Simulation summary

At the r²SCAN+U level, Np2CmO6 [C2, monoclinic] shows a total magnetization of 12 μB per formula unit and a saturation magnetisation μ_0M_s of 1.15 T.
At the r²SCAN level, LaAl4Cm3O12 [R32, rhombohedral] shows a total magnetization of 7 μB per formula unit and a saturation magnetisation μ_0M_s of 0.38 T.